Simulation summary

BiAcLaN in P4/nmm / r2SCAN+rVV10 / cell volume V (8 atoms) 232.1 Å³ / volume per atom 29.01 Å³
Ru4GeSi3 in R3 / LDA / unit cell volume (hexagonal axes) 311.7 Å³ / number of formula units Z 3 / volume per atom 12.99 Å³